[HSE06 hybrid DFT] zircon-type ScAsO4 (I41/amd): theoretical minimum direct band gap = 6.02 eV
[HSE06 hybrid DFT] orthorhombic cesium rubidium zinc fluoride (CsRbZnF5) (Pmmm): theoretical minimum direct band gap = 1.66 eV
[HSE06 hybrid DFT] rhombohedral strontium aluminum antimonide (SrAl2Sb2) (R-3m): theoretical minimum direct band gap = 0.99 eV, theoretical Eg (with SOC) = 0.28 eV, theoretical minimum direct band gap with spin-orbit coupling = 0.96 eV
[HSE06 hybrid DFT] monoclinic RbK2GeSe3 (C2/m): theoretical minimum direct band gap = 2.92 eV, theoretical Eg (with SOC) = 2.84 eV